DFT results

DFT (r2SCAN) predicts that LaRuIrP₂ [I4̄m2, tetragonal] has an interband imaginary permittivity ε″ at 0.5 eV of 38, an interband imaginary permittivity ε″ at 0.75 eV of 20, an interband imaginary permittivity ε″ at 1 eV of 16, an interband imaginary permittivity ε″ at 1.25 eV of 12, an interband imaginary permittivity ε″ at 1.5 eV of 13 and an interband imaginary permittivity ε″ at 2 eV of 16.
r2SCAN+rVV10 gives Rb2KSbSe4 [I-42m] a volume per atom of 34 Å^3/atom.
r2SCAN with spin–orbit coupling gives CdGaON [Pca2₁, orthorhombic] (remark: The undoped crystal's own electrons and holes change the coefficient by 10 μV/K or more up to 10¹⁸ per cm³ at 900 K, and the second set's often at heavier doping and lower temperature too. Those values hang on the gap, and on giving electrons and holes the same relaxation time. r2SCAN usually makes a gap too narrow. HSE06 gives these bands a gap of 1.64 eV) a Seebeck coefficient S (undoped, DOS scattering, 600 K) of -693 μV/K and a Seebeck coefficient S (undoped, DOS scattering, 900 K) of -449 μV/K.
hybrid DFT (HSE06) gives Ti₂Ta₅Hf [I4/mmm, tetragonal] a volume per atom of 18 Å^3/atom.
DFT (r2SCAN) predicts that La4IrSi [P21/m] has an E_form of -0.6 eV/atom.
r2SCAN+rVV10 with dielectric-dependent hybrid r2SCAN band edges predicts that F-43m CuCl(110) on I-42d CuGaSe2(110) (remark: this method missed its lab check) has a valence band offset of CuCl with respect to CuGaSe₂ of -0.81 eV and a conduction band offset of CuCl with respect to CuGaSe₂ of 0.91 eV.
hybrid DFT (HSE06) gives a Zn_Ga-O_N pair in hexagonal GaN an E_bind for O_N⁺ + Zn_Ga⁻ -> (O_N–Zn_Ga)⁰ (positive means attraction) of 0.87 eV.
r2SCAN+rVV10 with HSE06 band edges predicts that Mg_Al in CaAl₂Te₄ [P4/nbm, tetragonal] (2d site at (0.75, 0.25, 0.5)) (remark: further charges may be stable) has a (0/−) charge transition level above the VBM of 0.10 eV and a (0/−) charge transition level below the CBM of 1.88 eV.
DFT (r2SCAN) gives tetragonal KSbF₆ [P4₂/mcm, tetragonal] an n-type DOS effective mass of 0.91 m0, an electron effective density of states (Nc) at room temperature of 2.2e+19 per cm³, an energy separation to the next conduction band of 0.54 eV, an effective mass (holes) of 13 m0, a hole DOS effective mass of 12 m0 and an effective valence band density of states (300 K) of 1e+21 per cm³.
HSEsol predicts that ReNiB₂ [Amm2, orthorhombic] has a theoretical bandgap of 0.0 eV.
r2SCAN+rVV10 predicts that Bi₂Te [P3̄m1, trigonal] has a solar absorptance of an opaque sample of 34 %, a visible light transmission (VLT) through a 10 nm film of 8 %, a spectral width of the hyperbolic regime of 0.00 eV and an average imaginary part of the interband relative permittivity (800–2500 nm) of 39.
DFT (r2SCAN) gives Heusler Co₂NbGa a density of electronic states at εF of 0.20 per eV per atom.
DFT (r2SCAN) gives Rh3Ge2 [P-3m1] a C11 of 304 GPa, a C12 of 152 GPa, a C13 of 156 GPa, a C33 of 223 GPa, a C44 of 82.5 GPa and a C14 of -13.4 GPa.
hybrid DFT (HSE06) gives ZnSnP₂O₇ [P1̄, triclinic] a theoretical direct band gap of 5.07 eV, a theoretical energy gap including spin-orbit interaction of 4.98 eV and a theoretical direct gap Eg,dir with spin-orbit coupling included of 5.04 eV.
DFT (r2SCAN) gives Y₃InB [Pm3̄m, cubic] an interband imaginary permittivity ε″ at 0.5 eV of 29, an interband imaginary permittivity ε″ at 0.75 eV of 18, an interband imaginary permittivity ε″ at 1 eV of 21, an interband imaginary permittivity ε″ at 1.25 eV of 16, an interband imaginary permittivity ε″ at 1.5 eV of 15 and an interband imaginary permittivity ε″ at 2 eV of 9.6.
DFT (PBEsol) predicts that Cu₂Si [Cmcm, orthorhombic] has a room-temperature resistivity of 10 uOhm cm.
DFT (r2SCAN) predicts that LuIrSi₃ [I4mm, tetragonal] has an average DOS within approximately ±0.2 eV of the Fermi level of 0.237 states/eV per atom.
DFT (r2SCAN) gives Y₄Ga₂O₉ [Pbcn, orthorhombic] a VB1–VB2 splitting of 0.00 eV.
DFT (r2SCAN) gives BiCuPdSe₃ [P2₁2₁2₁, orthorhombic] an E_form of -0.4 eV/atom.
r2SCAN with spin–orbit coupling predicts that BaAsSe2 [C2] has an undoped Seebeck coefficient at 900 K of -464 μV/K.
hybrid DFT (HSE06) predicts that Pt4Se3S [I-42m] has a theoretical bandgap of 1.1 eV.
r2SCAN+U gives BeMnPaO5 [C2/c] an effective valence band density of states (300 K) of 1.8e+20 per cm³, a valence-band separation Ev1 − Ev2 within the VBM spin channel of 0.10 eV and a separation of the valence-band edges of the two spin channels of 0.19 eV.
DFT (r2SCAN) gives SrAgIn₂ [Cmcm, orthorhombic] a shear modulus of 24.9 GPa, an E of 63.7 GPa, a Poisson's ratio ν of 0.28, a theoretical density of 6.78 g/cm^3, a bulk modulus −V(∂P/∂V) of 47.0 GPa and a universal elastic anisotropy (AU) of 0.60.
r2SCAN with spin–orbit coupling predicts that electron transport in alpha-Bi₂Se₃ (remark: The undoped crystal's own electrons and holes change the coefficient by 10 μV/K or more up to 10¹⁸ per cm³ at 300 K, up to 10¹⁹ at 600 K and up to 10¹⁹ at 900 K, and the second set's often at heavier doping and lower temperature too. Those values hang on the gap, and on giving electrons and holes the same relaxation time. r2SCAN usually makes a gap too narrow. HSE06 gives these bands a gap of 0.09 eV) has a maximum PF/τ at room temperature of 2.1 ×10¹⁰ W/(m K² s), a maximum PF/τ at 600 K of 6.8 ×10¹⁰ W/(m K² s) and a maximum PF/τ at 900 K of 12 ×10¹⁰ W/(m K² s).